MgSiAs2(001) [I-42d] deposited on CdS(100) [F-43m], coincidence cell 2 was studied in r2SCAN+rVV10 with dielectric-dependent hybrid r2SCAN band edges (remark: not checked against measurements), where its valence offset (film less substrate) equals 1.10 eV and its conduction offset (film less substrate) equals 0.47 eV.